First-principles data

## hexagonal chromium titanium aluminium carbide (TiCr2AlC2) in P63/mmc
r2SCAN results
net moment: 0.5 μB/atom

## tetragonal ZnPtRhV in P4mm
r2SCAN results
resistivity times mean free path along worst axis: 25.6 ×10⁻¹⁶ Ω m²

## Ba2ZnMoO6 in Fm-3m
r2SCAN results
electrons per atom (filled shells, O 2p): 5.1
band centre from the valence band top (filled shells, O 2p): -1.97 eV

## cubic InAgCs2At6 in Fm-3m
r2SCAN+rVV10 results
nearest neighbours (Ag–At): 3.02 Å
nearest neighbours (In–At): 3.03 Å
nearest neighbours (Cs–At): 4.28 Å